Simulation summary

Mo₄CuGa intermetallic in I422 / r²SCAN / volume of the conventional unit cell 178.3 Å³ / number of atoms in the cell 12
Y₂AgIn₃ intermetallic in P3m1 / r²SCAN / unit-cell volume (6 atoms) 148.9 Å³
thortveitite-type Mg₂As₂O₇ in C2/m / GGA-PBEsol / volume of the unit cell 261.4 Å³ / number of formula units Z 2
Zr8CuAgGa2 in P422 / HSE / volume of the conventional unit cell (Z = 1) 243.3 Å³
titanium cobalt carbide Ti₂Co₆C in Fm-3m / r²SCAN / volume of the unit cell 378.7 Å³ / number of formula units Z 4
ZnSn3O4 in P4mm / optB88-vdW / unit cell volume (Z = 1) 145.2 Å³ / volume per atom 18.16 Å³
lutetium platinum telluride LuPtTe in P4/nmm / r²SCAN / volume of the unit cell 141.7 Å³ / number of atoms in the cell 6
CaGeSe2 in P21/c / r2SCAN+rVV10 / unit cell volume 405.8 Å³ / number of formula units Z 4 / volume per atom 25.36 Å³
rhenium silver chloride ReAg₂Cl₆ in R-3 / r2SCAN+rVV10 (remark: not the ground state) / unit-cell volume (hexagonal axes) 608.8 Å³ / number of formula units Z 3
Ge2 Pd2 Ru3 Si3 in Cmmm / GGA-PBEsol / volume of the unit cell (20 atoms) 267.6 Å³
O2 Te1 in P2₁2₁2₁ / GGA-PBEsol / cell volume V (Z = 4) 179.2 Å³ / volume per atom 14.93 Å³
lead mercury zinc telluride Pb₆HgZnTe₈ in P2/m / SevenNet-l3i5 (machine-learned potential) / unit cell volume 552.5 Å³ / number of atoms in the cell 16
HoTaOsIr intermetallic in F-43m / GGA-PBE / volume of the unit cell (16 atoms) 283.7 Å³
LaTi₄Pd₂ intermetallic in P4/nmm / r²SCAN / conventional cell volume (14 atoms) 266.4 Å³
ThBi intermetallic in R-3m / GGA-PBEsol / unit cell volume (hexagonal axes) 179.4 Å³ / number of formula units Z 3
sodium cadmium gallium sulfide NaCd₂GaS₄ in I-42m / r²SCAN / volume of the conventional unit cell 387.2 Å³ / number of formula units Z 2 / volume per atom 24.20 Å³
As5 P1 Sc6 in C2/m / r2SCAN+D3(BJ) / cell volume V (24 atoms) 476.3 Å³
GaRu2Al in Fm-3m / r²SCAN / unit cell volume 213.8 Å³ / number of formula units Z 4
Li2Ga in P-62m / PET-OMat-S (machine-learned potential) / volume of the conventional unit cell (9 atoms) 144.8 Å³
lutetium indium lead chloride LuInPbCl₆ in P312 / r²SCAN / volume of the unit cell (Z = 1) 295.6 Å³
lithium europium gadolinium telluride LiEuGdTe₃ in C2/m / r2SCAN+rVV10 / conventional cell volume 737.0 Å³ / number of formula units Z 4
Tl2AuPSe4 in P21/m / r2SCAN+rVV10 / conventional cell volume 434.1 Å³ / number of formula units Z 2 / volume per atom 27.13 Å³
vacancy-ordered double perovskite Rb₂PdCl₆ in Fm-3m / r²SCAN / unit-cell volume (Z = 4) 979.5 Å³
magnesium silver antimonide Mg₃AgSb₃ in Cm / r2SCAN+rVV10 / conventional cell volume (Z = 22) 3865 Å³ / volume per atom 25.10 Å³
half-Heusler HfNiSn in F-43m / r²SCAN / volume of the unit cell 224.3 Å³ / number of formula units Z 4
sodium copper thorium sulfide Na₂Cu₂ThS₄ in C2/m / r²SCAN / volume of the unit cell 376.7 Å³ / number of formula units Z 2 / volume per atom 20.93 Å³
Ru2Co2PtSi10 in R3m / GGA-PBEsol / conventional cell volume (hexagonal axes, Z = 3) 631.8 Å³
ZrNi₂Cu₃ intermetallic in Cmmm / r²SCAN / volume of the unit cell (Z = 2) 157.3 Å³
cubic perovskite CsHgF₃ / GGA-PBEsol / cell volume V (Z = 1) 96.01 Å³ / volume per atom 19.20 Å³
O2 P2 Pt1 in R-3m / vdW-DF3-opt2 / unit-cell volume (hexagonal axes, 15 atoms) 232.4 Å³
lanthanum aluminum germanide LaAlGe in P6₃/mmc / r²SCAN / conventional cell volume (Z = 2) 142.0 Å³ / volume per atom 23.67 Å³
Hf4N3 in R3m / r²SCAN / conventional cell volume (hexagonal axes, Z = 3) 277.6 Å³